First-principles data

Ti4RuIrSi4 (space group C2/m) / HISS / conventional cell volume (Z = 2) 286.9 Å³
Mo (space group Im-3m) / r²SCAN+rVV10 / conventional cell volume 31.24 Å³ / number of atoms in the cell 2 / volume per atom 15.62 Å³
TlIrS2 (space group P63/mmc) / HISS / conventional cell volume (Z = 2) 161.8 Å³
MnV2O4 (space group Fd-3m) / optB86b-vdW / conventional cell volume 593.6 Å³ / number of atoms in the cell 56
fluorite-type ScH2 (space group Fm-3m) / GGA-PBE / conventional cell volume 108.4 Å³ / number of atoms in the cell 12 / volume per atom 9.036 Å³
scandium orthotantalate (space group P2$_1$2$_1$2) / HSE / conventional cell volume 140.2 Å³ / number of formula units Z 2
AuBa2N (space group Cmcm) / MACE-MPA-0 (machine-learned potential) / conventional cell volume 457.8 Å³ / number of formula units Z 4
B1 lanthanum monotelluride / PET-OMat-S (machine-learned potential) / conventional cell volume (Z = 4) 272.5 Å³ / volume per atom 34.06 Å³
HfSi$_2$O$_6$ (space group C2/c) / GGA-PBE / conventional cell volume (Z = 4) 468.8 Å³
CaZnSSe (space group P6$_3$mc) / MACE-MPA-0 (machine-learned potential) / conventional cell volume 221.7 Å³ / number of atoms in the cell 8
K$_3$Ce$_3$TiS$_8$ (space group R$\bar{3}$m) / r²SCAN+rVV10 / conventional cell volume (hexagonal axes, 45 atoms) 1258 Å³ / volume per atom 27.96 Å³
hcp elemental ruthenium / r²SCAN / conventional cell volume 27.10 Å³ / number of atoms in the cell 2
Zr4Al (space group I4/m) / GGA-PBEsol / conventional cell volume (Z = 2) 208.7 Å³
Ra$_3$Ba$_2$Ge$_3$ (space group I$\bar{4}$2m) / r²SCAN / conventional cell volume (32 atoms) 1288 Å³
MgCu2-type SrAl2 (space group Fd-3m) / r²SCAN / conventional cell volume (24 atoms) 563.3 Å³ / volume per atom 23.47 Å³
ZrPt$_8$ (space group I4/mmm) / SevenNet-0 (machine-learned potential) / conventional cell volume (Z = 2) 290.8 Å³
Pd$_2$SO (space group Fmmm) / GGA-PBEsol / conventional cell volume (32 atoms) 483.3 Å³ / volume per atom 15.10 Å³
Rb$_4$Nb$_{12}$O$_{19}$ (space group I4/mmm) / r²SCAN / conventional cell volume (Z = 2) 968.1 Å³
URhSn$_5$ (space group P4/mmm) / PET-OMat-S (machine-learned potential) / conventional cell volume 166.9 Å³ / number of formula units Z 1
GdPd$_2$Ag (space group P4/mmm) / r²SCAN / conventional cell volume 72.76 Å³ / number of formula units Z 1
CsCl-type CsI (space group Pm-3m) / PET-OMat-S (machine-learned potential) / conventional cell volume (Z = 1) 102.2 Å³ / volume per atom 51.08 Å³
TlCu$_3$In$_6$SiTe$_{13}$ (space group P1) / r²SCAN+rVV10 / conventional cell volume 786.7 Å³ / number of atoms in the cell 24 / volume per atom 32.78 Å³
FeInHf$_2$O$_6$ (space group Pca2$_1$) / r²SCAN+U / conventional cell volume 1091 Å³ / number of formula units Z 8
Ca$_4$Cu$_3$AgTe$_4$F$_4$ (space group I$\bar{4}$2m) / r²SCAN / conventional cell volume 621.2 Å³ / number of atoms in the cell 32